Mg6Ir5Zn (space group No. 65) by DFT (r2SCAN) -> unscreened Drude plasma energy 5.08 eV, minimum Drude plasma frequency over polarization directions 4.39 eV, lowest plasmon frequency 16.06 eV, LSPR quality factor −ε′/ε″ (λ = 633 nm) 0.61, solar-weighted absorptance of an optically thick sample 31 %, VLT (10 nm film) 27 %
YPdAgIn (space group F-43m) by DFT (r2SCAN) -> unscreened Drude plasma energy 5.23 eV, lowest plasmon frequency 11.65 eV, LSPR quality factor −ε′/ε″ (λ = 633 nm) 1.0, solar-weighted absorptance of an optically thick sample 37 %, VLT (10 nm film) 54 %, avg. Im ε_inter for λ from 800 to 2500 nm 31
Rb2Mo3As3 (space group No. 187) by r2SCAN+rVV10 -> unscreened Drude plasma energy 1.56 eV, minimum Drude plasma frequency over polarization directions 0.62 eV, lowest plasmon frequency 0.63 eV, spectral width of the transmission window above the plasmon 0.00 eV, solar-weighted absorptance of an optically thick sample 62 %, VLT (10 nm film) 25 %
CaNi2Ga2 (space group No. 129) by DFT (r2SCAN) -> unscreened Drude plasma energy 4.76 eV, minimum Drude plasma frequency over polarization directions 3.74 eV, lowest plasmon frequency 13.52 eV, LSPR quality factor −ε′/ε″ (λ = 633 nm) 0.70, solar-weighted absorptance of an optically thick sample 31 %, VLT (10 nm film) 32 %
TiBi (space group P63/mmc) by DFT (r2SCAN) -> unscreened Drude plasma energy 1.60 eV, lowest plasmon frequency 16.62 eV, solar-weighted absorptance of an optically thick sample 51 %, VLT (10 nm film) 25 %, avg. Im ε_inter for λ from 800 to 2500 nm 26
AgPd3Te6 (space group No. 146) by r2SCAN+rVV10 -> unscreened Drude plasma energy 3.07 eV, minimum Drude plasma frequency over polarization directions 2.90 eV, lowest plasmon frequency 16.64 eV, LSPR quality factor −ε′/ε″ (λ = 633 nm) 0.40, solar-weighted absorptance of an optically thick sample 34 %, VLT (10 nm film) 23 %
Sc3ZrSn2C2 (space group No. 156) by DFT (r2SCAN) -> unscreened Drude plasma energy 4.14 eV, minimum Drude plasma frequency over polarization directions 1.09 eV, lowest plasmon frequency 14.49 eV, solar-weighted absorptance of an optically thick sample 47 %, VLT (10 nm film) 29 %, bandwidth of hyperbolic dispersion 0.15 eV
NiCu3Al4 (space group No. 123) by DFT (r2SCAN) -> unscreened Drude plasma energy 6.20 eV, minimum Drude plasma frequency over polarization directions 5.63 eV, lowest plasmon frequency 16.69 eV, LSPR quality factor −ε′/ε″ (λ = 633 nm) 0.32, solar-weighted absorptance of an optically thick sample 31 %, VLT (10 nm film) 14 %
FeCoPd4 (space group P4/mmm) by DFT (r2SCAN) -> unscreened Drude plasma energy 6.50 eV, minimum Drude plasma frequency over polarization directions 5.61 eV, lowest plasmon frequency 8.31 eV, LSPR quality factor −ε′/ε″ (λ = 633 nm) 0.51, solar-weighted absorptance of an optically thick sample 31 %, VLT (10 nm film) 20 %
MnPd4PtAs (space group No. 123) by DFT (r2SCAN) -> unscreened Drude plasma energy 4.64 eV, minimum Drude plasma frequency over polarization directions 4.41 eV, LSPR quality factor −ε′/ε″ (λ = 633 nm) 0.21, solar-weighted absorptance of an optically thick sample 39 %, VLT (10 nm film) 20 %, bandwidth of hyperbolic dispersion 0.00 eV
Ir2ZnGe (space group No. 123) by DFT (r2SCAN) -> unscreened Drude plasma energy 4.94 eV, minimum Drude plasma frequency over polarization directions 4.49 eV, lowest plasmon frequency 19.99 eV, solar-weighted absorptance of an optically thick sample 45 %, VLT (10 nm film) 26 %, bandwidth of hyperbolic dispersion 0.00 eV
MgWFe4 (space group No. 216) by DFT (r2SCAN) -> unscreened Drude plasma energy 3.19 eV, lowest plasmon frequency 19.73 eV, solar-weighted absorptance of an optically thick sample 39 %, VLT (10 nm film) 15 %, avg. Im ε_inter for λ from 800 to 2500 nm 46